Computed values

| Crystal | Space group | System | Functional | Remark | Result |
|---|---|---|---|---|---|
| CrPSe | P213 | - | r2SCAN meta-GGA | - | depth of the opposite-spin VBM below the overall VBM 0.17 eV; opposite-spin conduction band edge above the CBM 0.18 eV |
| AlZn₈Sc₃ | R3m | - | r2SCAN meta-GGA | - | atomic volume 16 Å³ per atom |
| rutile GeO₂ | P4₂/mnm | As(Ge)–N(O) | r2SCAN meta-GGA | As_Ge–N_O(+6) may not be converged; the host may rearrange around As_Ge–N_O(+6) | metastable E(6+/5+) - E_VBM -0.74 eV |
| ThOs4As12 | Im-3 | holes | HSE06 with spin–orbit coupling | - | Seebeck coefficient S at T = 600 K and doping concentration 1e+18 cm⁻³ 445 μV K⁻¹; Seebeck coefficient S at T = 600 K and doping concentration 1e+19 cm⁻³ 266 μV K⁻¹; Seebeck coefficient S at T = 600 K and doping concentration 1e+20 cm⁻³ 112 μV K⁻¹ |